Computed values

Task: estimate the r²SCAN+rVV10 with HSE06 band edges result for PaIr$_{3}$ (100) on top of strontium titanate (100) (remark: this method failed a lab check: a barrier's change between two metals on one substrate).
Answer: E$_{c}$ − E$_{F}$ at the interface 0.572 eV and E$_{F}$ − E$_{v}$ at the interface 2.76 eV

Task: estimate the r2SCAN meta-GGA result for Ti2Co3Ni (R-3m).
Answer: size of the Co NMR quadrupolar coupling C$_{Q}$ 34.6 MHz, maximum cobalt nuclear quadrupole resonance (NQR) frequency 6.94 MHz, electric field gradient (EFG) V$_{zz}$ at nickel nuclei -3.75 ×10²¹ V/m², η$_{Q}$(Ni) 0.00, size of the Ni NMR quadrupolar coupling C$_{Q}$ 14.7 MHz and maximum nickel nuclear quadrupole resonance (NQR) frequency 7.34 MHz

Q: What does r2SCAN meta-GGA give for the (001) surface of NiRh4Al3 (P4/mmm) (ending in NiAl over 2 Rh)?
A: The vacuum work function is 3.85 eV.

Q: What does r2SCAN meta-GGA give for Cu$_{2}$ZnGeTe$_{3}$Se (P1, No. 1)?
A: The crystallographic density D$_{x}$ is 5.853 g/cm³, the nearest-neighbor distance averaged over all atoms is 2.480 Å, the unit-cell edge length a is 5.921 Å, the length of lattice vector b is 5.922 Å, the cell length c is 7.191 Å and the avg. distance from Te to its 4 NNs is 2.600 Å.

Task: estimate the r2SCAN meta-GGA result for TiMnPt6 (P4/mmm).
Answer: imaginary part of the dielectric constant due to interband transitions at 3 eV 24 and imaginary part of the dielectric constant due to interband transitions at 5 eV 6.2

Task: estimate the r²SCAN+rVV10 result for ordered Cs$_{0.5}$Na$_{0.5}$GeBr$_{3}$ (C2/c, No. 15).
Answer: electric field gradient (EFG) V$_{zz}$ at cesium nuclei 7.42 ×10²¹ V/m², η$_{Q}$(Cs) 0.27, size of the Cs NMR quadrupolar coupling C$_{Q}$ 0.616 MHz, maximum cesium nuclear quadrupole resonance (NQR) frequency 0.131 MHz, electric field gradient (EFG) V$_{zz}$ at sodium nuclei -0.96 ×10²¹ V/m² and η$_{Q}$(Na) 0.41

Q: What does r²SCAN with HSE06 band edges give for PdTi on amorphous ZrO2 (remark: a learned potential made the glass; doubtful)?
A: The E$_{F}$ − E$_{v}$ at the interface is 4.05 eV.

Task: estimate the r2SCAN meta-GGA result for Cu2S4TiZn (I-42m).
Answer: maximum e$_{33}$ over all directions 0.05 C/m2, largest longitudinal piezoelectric charge coefficient 0.7 pC/N, maximum shear piezoelectric coefficient d 4.4 pC/N, magnitude of d$_{h}$ 0.0 pC/N, maximum longitudinal piezoelectric voltage coefficient 5.9 mV m/N and (k_t²)_max 0.0 %